First-principles data

Within r2SCAN+rVV10, C5H8ClN5O6 (space group P-1) is found to have a minimum hydrogen–nitrogen bond distance d_min of 1.01 Å, a minimum carbon–hydrogen bond distance d_min of 1.08 Å, a minimum carbon–oxygen bond distance d_min of 1.24 Å, a minimum carbon–nitrogen bond distance d_min of 1.32 Å and a minimum oxygen–chlorine bond distance d_min of 1.43 Å. YCuOS (space group Pmmn) was studied in r²SCAN, where its modulus of rigidity equals 23.7 GPa, its elastic modulus (E) equals 66.1 GPa, its ν equals 0.39, its ρ equals 4.86 g/cm^3, its K equals 104 GPa and its universal elastic anisotropy index equals 17. Ni4Au2Ge7 (space group C2/m) was studied in r²SCAN, where its V/N equals 15.6 Å^3/atom. Within r2SCAN+U, ScInCrF6 (space group C2) is found to have an occupation n_3d per Sc atom of 1.0, a band center ε_3d − E_VBM of occupied Sc states of -6.35 eV, an occupation n_5s per In atom of 1.9, a band center ε_5s − E_VBM of occupied In states of -2.22 eV, an occupation n_5p per In atom of 0.3 and a band center ε_5p − E_VBM of occupied In states of -5.68 eV. A (10-1) slab of ScZr4Co2Ni3Sn5 (space group C2) was studied in r²SCAN, where its surface formation energy equals 1.83 J/m^2. Within r²SCAN, calcium ferrite-type CaAl2O4 (space group Pnma) is found to have a √⟨u_a²⟩ of O at 298 K of 0.061 Å, a square root of the b-axis mean-square displacement of O at 298 K of 0.059 Å and an rms displacement of O along c at 298 K of 0.061 Å. CrSb2S6 (space group C2/m) was studied in r2SCAN+rVV10, where its mean on-site force constant Φii of Cr equals 191 N/m, its mean on-site force constant Φii of Sb equals 179 N/m and its mean on-site force constant Φii of S equals 109 N/m. Sr4BiP2 (space group I-42d) was studied in r2SCAN+rVV10, where its abs(CQ) for Bi equals 119 MHz, its highest nuclear quadrupole resonance frequency of bismuth equals 19.9 MHz, its EFG Vzz (P) equals -2.55 ×10²¹ V/m² and its P quadrupolar asymmetry parameter ηQ equals 0.34.